First-principles data

[DFT-r2SCAN] Sc₃PdGe₃ (C2/m): ε2^inter(3 eV) = 13, ε2^inter(5 eV) = 10
[DFT-r2SCAN] (0001)-oriented Ti₅Si₃ contact on (111)-oriented silicon, with antimony substituted for silicon at the interface, 1.95×10¹⁴ per cm² (remark: a lone dopant may differ; an idealized interface; this method failed its lab check): ΔΦBn (doped − undoped) = -0.20 eV
[DFT-r2SCAN] Hf₃Fe₂Zn (P4/mmm): relative change in magnetic moment per unit volumetric strain, (dM/M)/(dV/V) = 2.65, inverse volume compressibility = 133 GPa
[r²SCAN+rVV10] Lu₂MnSe₄ (Fd-3m): convex hull distance ΔE_hull = 9 meV/atom, energy of cohesion = 5.10 eV atom⁻¹, crystal density = 6.55 g/cm3
[r²SCAN+rVV10] Na2Ca3Cl8 (C2/m): conduction-band effective mass = 0.53 m₀
[r²SCAN+SOC] BaCu₂P₄ (Fddd) (remark: The undoped crystal's own electrons and holes change the coefficient by 10 μV/K or more up to 10²¹ per cm³ at 300 K, up to 10²¹ at 600 K and up to 10²¹ at 900 K, and the second set's often at heavier doping and lower temperature too. Those values, of which some even have their sign reversed, hang on the overlap, and on giving electrons and holes the same relaxation time. r2SCAN can close a real gap. HSE06 gives these bands no gap): σaa/τ at zero doping and T = 300 K = 37 ×10¹⁸ per Ω m s, σaa/τ at zero doping and T = 600 K = 41 ×10¹⁸ per Ω m s, σaa/τ at zero doping and T = 900 K = 46 ×10¹⁸ per Ω m s, intrinsic σ/τ along b at 300 K = 49 ×10¹⁸ per Ω m s, intrinsic σ/τ along b at 600 K = 52 ×10¹⁸ per Ω m s, intrinsic σ/τ along b at 900 K = 56 ×10¹⁸ per Ω m s
[DFT-r2SCAN] SrCaAu₂In₄ (Amm2) (remark: metallic, and in good metals electrons carry most of the heat): B/G = 1.85, compressional wave velocity = 3.49 km/s, transverse acoustic velocity = 1.95 km/s, average elastic wave velocity vm = 2.18 km/s, TD = 223 K, minimum lattice contribution to the thermal conductivity = 0.49 W/(m K)
[DFT-r2SCAN] WFeP₂ (P6₃/mmc): tensile modulus = 333 GPa, Poisson coefficient = 0.21, crystal density = 9.32 g/cm3, inverse volume compressibility = 193 GPa, elastic anisotropy index Aᵁ = 0.26, B/G = 1.42
[r²SCAN+SOC] FrBi(SO4)2 (R-3): spin splitting of the valence band = 0.00 meV, valence-band spin-splitting coefficient α = 0.00 eV Å, spin-orbit-induced spin splitting in the conduction band = 0.00 meV, conduction-band spin-splitting coefficient α = 0.00 eV Å
[DFT-r2SCAN] Ag₇Au₃Zn (P3m1): E_form = 0.00 eV atom⁻¹
[DFT-r2SCAN] La₂MgNi₄Ga₃ (P-4m2): C11 = 130 GPa, C12 = 68.9 GPa, C13 = 85.8 GPa, C33 = 113 GPa, C66 = 7.7 GPa
[r²SCAN+rVV10] RhSbTe₄ (P2/m): Vzz(Rh) = -1.54 ×10²¹ V/m², rhodium electric field gradient (EFG) asymmetry parameter = 0.43, Vzz(Sb) = 6.98 ×10²¹ V/m², antimony electric field gradient (EFG) asymmetry parameter = 0.78, Sb quadrupolar coupling magnitude = 91.6 MHz, frequency of the uppermost Sb NQR line = 25.1 MHz
[DFT (LDA)] SnS₂ (R-3m): E_form = -0.50 eV atom⁻¹; vs measured: SnS2 (P-3m1): formation enthalpy = -36.7 kcal/mol (298 K)
[DFT-r2SCAN] alpha-Y₂TiO₅: heat capacity per unit mass at 300 K = 0.509 kJ/(kg K)
[DFT-r2SCAN] NbPtAl (P63/mmc): K0 = 198 GPa
[DFT-r2SCAN] L10 MnPd (P4/mmm): average linear thermal expansion coefficient at 100 K = 8.5 10⁻⁶/K, average linear thermal expansion coefficient at 200 K = 11.8 10⁻⁶/K, average linear thermal expansion coefficient at 300 K = 12.6 10⁻⁶/K, average linear thermal expansion coefficient at 400 K = 13.0 10⁻⁶/K, average linear thermal expansion coefficient at 500 K = 13.1 10⁻⁶/K, average linear thermal expansion coefficient at 700 K = 13.3 10⁻⁶/K
[PBEsol+DMFT] B27 TiSi: largest lasting magnetic moment of any d shell in the paramagnetic regime = 0.039 Bohr magnetons, largest instantaneous d-shell magnetic moment = 1.638 Bohr magnetons, quasiparticle mass enhancement = 1.137
[r²SCAN with HSE06 band edges] Rb₂ZnH₄ (Pnma), Zn interstitial: number of unpaired spins in charge state +2 = 0.00, number of unpaired spins in charge state +1 = 1, number of unpaired spins in charge state 0 = 0.00, number of unpaired spins in charge state -1 = 1
[r²SCAN+SOC] BaMg₉Al₃ (C2/m), Zn substitutional on Mg (10-fold site), 1 in 36: density of states within about 0.4 eV of the Fermi energy = 0.386 states/eV per atom
[r²SCAN+U shifted to the HSE06 gap] Li₄MnHfO₆ (C2): energy at which direct absorption first reaches 1 per micrometre = 4.34 eV, calculated excess of the optical onset over the energy gap = 0.32 eV, energy at which direct absorption first reaches 10 per micrometre = 4.44 eV, α at 589 nm (direct transitions only) = 0.00 per μm, ideal PCE at 0.5 μm absorber thickness (direct transitions only) = 0.0 %
[DFT-r2SCAN] Ti₆PdGe₂ (P-62m): g(EF) = 0.55 per eV per atom
[DFT-r2SCAN] Mg₃Pt₄In (I4/mmm): 400–700 nm absorption cross section per volume of a sphere in water in the small-particle limit = 18 μm²/μm³, 700–1350 nm absorption cross section per volume of a sphere in water in the small-particle limit = 5.1 μm²/μm³
[DFT-r2SCAN] SrLaAg2 (Fm-3m): unscreened Drude plasma frequency ħω_p = 4.26 eV, lowest bulk plasmon energy = 8.66 eV, LSPR quality factor −ε′/ε″ (λ = 633 nm) = 0.02, opaque-surface solar absorptance α_sol = 42 %, visible light transmission (VLT) through a 10 nm film = 49 %, ⟨ε2^inter⟩ (800–2500 nm) = 26
[PET-OMat-S (machine-learned potential)] GaAl3N4 (P-43m), at 5 GPa: directionally averaged lattice thermal conductivity κL at 300 K = 122.7 W/(m K), lattice thermal conductivity (κxx + κyy + κzz)/3 at 300 K with one isotope per element = 130.6 W/(m K)